Computed values

VHfNbC3 in P3m1 by GGA-PBEsol -> conventional cell volume 63.83 Å³, number of atoms in the cell 6